Computed values

Calculations on Hf3Fe2Co7 [R-3m] with DFT-r2SCAN yield a magnetisation of 0.96 T and a spin polarisation at Fermi level of -54 %.
Calculations on Y5PtCu4 [P4/mmm] with DFT-r2SCAN yield a unscreened plasma energy of free electrons of 4.83 eV, a least unscreened plasma energy over polarisations of 4.03 eV, a lowest plasmon of 12.08 eV, a plasmonic quality −ε1/ε2 at 633 nm of 0.59, a sunlight absorbed by an opaque piece of 39 % and a daylight through a 10 nm film of 51 %.
Calculations on orthorhombic Na$_{2}$ZnBr$_{4}$ [Pnma] with DFT-HSE06 yield a formation energy of -1.45 eV per atom.
With DFT-HSE06, we obtain for chalcopyrite CuAlS$_{2}$ [I$\bar{4}$2d] a calculated band gap of 3.15 eV. In experiments on CuAlS2 (I-42d), the band gap is 3.35 eV (chalcopyrite).
With DFT-HSE06, we obtain for Ni2SnSb [R-3m] (remark: doubtful: it relaxed to a cell whose proportions differ from the given one's by over 8%) a lowest optical phonon at the zone centre (negative if imaginary) of 100.6 cm⁻¹.
With r2SCAN+U, we obtain for NaMgTiCl6 [C2/c] a formation energy of -2.03 eV per atom.
Calculations on tetragonal CrNi$_{2}$Pd [P4/mmm] with DFT-r2SCAN yield a field gradient Vzz (Cr) of 0.80 ×10²¹ V/m², a field gradient's asymmetry (Cr) of 0.00, a quadrupole coupling size (Cr) of 2.92 MHz, a highest NQR line (Cr) of 1.46 MHz, a field gradient Vzz (Ni) of 2.01 ×10²¹ V/m² and a field gradient's asymmetry (Ni) of 0.74.
Calculations on orthorhombic Rb$_{2}$TeS$_{2}$ [Cmc2$_{1}$] with r2SCAN+rVV10 yield a distance to the next valence band of 0.24 eV.
Calculations on Tl2BiU3O12 [R-3m] with r2SCAN shifted to the HSE06 gap yield a calculated onset above band gap of 1.32 eV, an onset of direct absorption at 10 per μm of 2.10 eV and an efficiency of an ideal solar cell 0.5 μm thick by direct absorption of 5.2 %.
Calculations on p-type transport in monoclinic Cs$_{3}$AlGe$_{2}$O$_{7}$ [C2/c] with r2SCAN with spin–orbit coupling (remark: The holes are so heavy that they may hop rather than move in bands, which the calculation assumes) yield a Seebeck coefficient at 300 K (doping 1e+18 per cm³) of 775 μV/K, a Seebeck coefficient at 300 K (doping 1e+19 per cm³) of 576 μV/K, a Seebeck coefficient at 300 K (doping 1e+20 per cm³) of 377 μV/K and a Seebeck coefficient at 300 K (doping 1e+21 per cm³) of 174 μV/K.
With r2SCAN+rVV10, we obtain for monoclinic CuSe$_{2}$O$_{5}$ [C2/c] (remark: without LO-TO splitting) a highest zone-center phonon of 856 cm⁻¹.
With DFT-HSE06, we obtain for monoclinic CuCdAlS$_{3}$ [Cm] a lowest optical phonon at the zone centre (negative if imaginary) of 61.84 cm⁻¹.
With r2SCAN+U, we obtain for orthorhombic Ca$_{3}$Cu$_{2}$O$_{5}$ [Immm] a largest atomic moment of 0.55 μB, a magnetisation of 0.00 T and a lead of parallel spins over the best other order of -155 meV per magnetic atom.
With DFT-r2SCAN, we obtain for monoclinic KRh(SO$_{4}$)$_{2}$ [C2/m] an electrons per atom (filled shells, K 3p) of 6.0, a band centre from the valence band top (filled shells, K 3p) of -11.85 eV, an electrons per atom (filled shells, Rh 4d) of 7.3, a band centre from the valence band top (filled shells, Rh 4d) of -2.14 eV, an electrons per atom (filled shells, S 3p) of 1.2 and a band centre from the valence band top (filled shells, S 3p) of -7.43 eV.
Calculations on cubic Ba$_{2}$RhZrO$_{6}$ [Fm$\bar{3}$m] with DFT-r2SCAN yield a mean spins with what they induce (Rh) of 1 μB.
Calculations on monoclinic NaTcF$_{5}$ [C2/c] with r2SCAN shifted to the HSE06 gap yield a refractive index at 589 nm (at 3° from c) of 1.51, a refractive index at 589 nm (along b) of 1.55 and a refractive index at 589 nm (nearly perpendicular to the bc plane) of 1.56.